Calculated properties

Formula  Symmetry  Theory  Result
orthorhombic lithium tetrahydridoborate  -  optB86b-vdW  cell volume 202.6 Å³; number of formula units Z 4; volume per atom 8.440 Å³
Sc2GaSi  P2_1/m, monoclinic  DFT-r2SCAN  cell volume (8 atoms) 152.2 Å³
Fe2RhBO6  P2_12_12_1, orthorhombic  r²SCAN+U  cell volume (Z = 4) 387.2 Å³
Ti2Ag  I4/mmm  optB86b-vdW  cell volume 101.2 Å³; number of formula units Z 2
Cs2Au3TlSb2  P-3m1, trigonal  DFT-PBEsol  cell volume (Z = 1) 315.1 Å³
Eu3Co6Ga2  Im-3m, cubic  PBE+U  cell volume (Z = 4) 749.8 Å³
CeTi3N5  Cmcm, orthorhombic  DFT-PBE  cell volume 393.5 Å³; number of formula units Z 4; volume per atom 10.93 Å³
BaPtGe3  I4mm, tetragonal  DFT-PBEsol  cell volume 210.8 Å³; number of atoms in the cell 10; volume per atom 21.08 Å³
LaFe2P2  I4/mmm, tetragonal  DFT-r2SCAN  cell volume (10 atoms) 169.0 Å³; volume per atom 16.90 Å³
HfTiVN3  P3m1  DFT-PBEsol  cell volume (6 atoms) 58.37 Å³; volume per atom 9.729 Å³
In2GaAlO6  R3, rhombohedral  SevenNet-0 (machine-learned potential)  cell volume (hexagonal axes) 331.9 Å³; number of atoms in the cell 30
Ca2IrZnC  P4/mmm, tetragonal  DFT-r2SCAN  cell volume 99.29 Å³; number of atoms in the cell 5
NdOF  P4/nmm  DFT-PBEsol  cell volume 76.38 Å³; number of atoms in the cell 6; volume per atom 12.73 Å³
molybdic anhydride-II  P2_1/m, monoclinic  rVV10  cell volume 103.3 Å³; number of atoms in the cell 8
Zr2FeGe  P2_1/m, monoclinic  r²SCAN+rVV10  cell volume (Z = 2) 141.2 Å³
YAu2InSe5  P6_3/mmc, hexagonal  r²SCAN+rVV10  cell volume 458.5 Å³; number of formula units Z 2
PtCd  P4/nmm  PET-MAD-S 1.6 (machine-learned potential)  cell volume 70.88 Å³; number of formula units Z 2; volume per atom 17.72 Å³
D-type dierbium trisulfide  -  LAK  cell volume 712.8 Å³; number of formula units Z 6
C6H4Br2O2S  Pc, monoclinic  rVV10  cell volume 397.8 Å³; number of formula units Z 2
BaCu2O2  I4_1/amd, tetragonal  DFT-r2SCAN  cell volume 329.4 Å³; number of atoms in the cell 20
NaMnGe2O6  C2/c, monoclinic  DFT-HSE06  cell volume 468.8 Å³; number of atoms in the cell 40; volume per atom 11.72 Å³
GaBr2O4(ClO2)  P1, triclinic  DFT-r2SCAN  cell volume (10 atoms) 182.2 Å³
RuMo  R-3m, rhombohedral  MACE-MPA-0 (machine-learned potential)  cell volume (hexagonal axes, 6 atoms) 89.59 Å³; volume per atom 14.93 Å³
CaAg2  Imma, orthorhombic  DFT-r2SCAN  cell volume (Z = 4) 276.5 Å³